DFT results

1. CaSi7N10 [Pc]: HSE06 calculated minimum vertical gap between the valence and conduction bands 5.22 eV, calculated electronic band gap Eg with SOC included 5.10 eV
2. Tc2MgBa3O9 [P-3m1]: r²SCAN calculated minimum vertical gap between the valence and conduction bands 0.09 eV
3. Ta2RbO5F [I-4m2]: HSE06 calculated minimum vertical gap between the valence and conduction bands 5.47 eV
4. BaO3 [Aea2]: HSE06 calculated minimum vertical gap between the valence and conduction bands 4.29 eV, mass density 4.53 g/cm^3, energy relative to the most stable decomposition products 88 meV/atom
5. MnVOF5·4H2O [P21]: r2SCAN+U+rVV10 calculated minimum vertical gap between the valence and conduction bands 0.67 eV
6. La2SiO4I2 [P-1]: HSE06 calculated minimum vertical gap between the valence and conduction bands 4.56 eV, calculated electronic band gap Eg with SOC included 4.33 eV, calculated Eg^dir (with SOC) 4.33 eV
7. Tl2Ti4SbO4(PO4)5 [C2]: HSE06 calculated minimum vertical gap between the valence and conduction bands 4.13 eV, calculated electronic band gap Eg with SOC included 4.13 eV, mass density 4.38 g/cm^3, energy relative to the most stable decomposition products 32 meV/atom
8. nickel tantalate (NiTa2O6) [P4_2/mnm], on the r2SCAN+U structure: B3LYP calculated minimum vertical gap between the valence and conduction bands 4.80 eV
9. ScZnCsTe3 [Cmcm]: HSE06 calculated minimum vertical gap between the valence and conduction bands 1.73 eV
10. C15H12F3N3 [P-1]: HSE06 calculated minimum vertical gap between the valence and conduction bands 3.17 eV, calculated electronic band gap Eg with SOC included 3.16 eV
11. VP4O12 [Pbcn]: HSE06 calculated minimum vertical gap between the valence and conduction bands 2.94 eV
12. double perovskite RhCuLa2O6: r2SCANh calculated minimum vertical gap between the valence and conduction bands 0.95 eV, calculated electronic band gap Eg with SOC included 0.63 eV, mass density 7.43 g/cm^3
13. WSiO5 [C2/c]: HSE06 calculated minimum vertical gap between the valence and conduction bands 3.86 eV, calculated electronic band gap Eg with SOC included 3.80 eV
14. SnPdS [P2_13]: HSE06 calculated minimum vertical gap between the valence and conduction bands 0.70 eV, calculated electronic band gap Eg with SOC included 0.32 eV
15. Hg3RbCs2F12 [C2]: r²SCAN calculated minimum vertical gap between the valence and conduction bands 0.33 eV, calculated electronic band gap Eg with SOC included 0.19 eV
16. Na3IBr2 [Immm]: HSE06 calculated minimum vertical gap between the valence and conduction bands 4.77 eV, calculated electronic band gap Eg with SOC included 4.58 eV, calculated Eg^dir (with SOC) 4.58 eV
17. ScHo2K3O6 [C2/m]: r²SCAN (remark: 4f levels left out) calculated minimum vertical gap between the valence and conduction bands 4.51 eV
18. Pt4Ti2ZrSb4 [I-42m]: HSE06 calculated minimum vertical gap between the valence and conduction bands 1.90 eV, calculated electronic band gap Eg with SOC included 1.41 eV, calculated Eg^dir (with SOC) 1.77 eV
19. CeGe2O6 [C2/c]: HSE06 calculated minimum vertical gap between the valence and conduction bands 3.98 eV, calculated electronic band gap Eg with SOC included 3.87 eV
20. ZnLi4N3H3 [Imm2]: r²SCAN calculated minimum vertical gap between the valence and conduction bands 2.63 eV
21. Pd4Ti2ZrSb4 [I-42m]: HSE06 calculated minimum vertical gap between the valence and conduction bands 1.43 eV, calculated electronic band gap Eg with SOC included 0.98 eV, calculated Eg^dir (with SOC) 1.38 eV
22. Cs2BaSnTe4 [I-42m]: HSE06 calculated minimum vertical gap between the valence and conduction bands 2.05 eV
23. C21H16OS [P-1]: r2SCAN+rVV10 calculated minimum vertical gap between the valence and conduction bands 2.79 eV
24. hexagonal yttrium oxysulfide [P-3m1]: HSE06 calculated minimum vertical gap between the valence and conduction bands 4.39 eV, calculated electronic band gap Eg with SOC included 4.11 eV; vs experiment: band gap 4.7 eV
25. CoRb2I4 [P2_1/m]: HSE06 calculated minimum vertical gap between the valence and conduction bands 3.44 eV, calculated electronic band gap Eg with SOC included 3.21 eV
26. LaTbNBr3 [C2/m]: HSE06 (remark: 4f levels left out) calculated minimum vertical gap between the valence and conduction bands 3.42 eV
27. RuKCs2F6 [Fm-3m]: HSE06 calculated minimum vertical gap between the valence and conduction bands 2.66 eV
28. In2NiGeO6 [R3]: HSE06 calculated minimum vertical gap between the valence and conduction bands 3.27 eV
29. ordered Rb2Se0.5S0.5 [P4/mmm]: HSE06 calculated minimum vertical gap between the valence and conduction bands 2.83 eV, calculated electronic band gap Eg with SOC included 2.79 eV
30. CrCoNiO4 [P4_122]: HSE06 calculated minimum vertical gap between the valence and conduction bands 1.71 eV
31. PdHgTl2Cl6 [C2/m]: HSE06 calculated minimum vertical gap between the valence and conduction bands 2.84 eV, calculated electronic band gap Eg with SOC included 2.64 eV, calculated Eg^dir (with SOC) 2.81 eV
32. PuNaKSe3 [P2_1/m]: HSE06 calculated minimum vertical gap between the valence and conduction bands 1.23 eV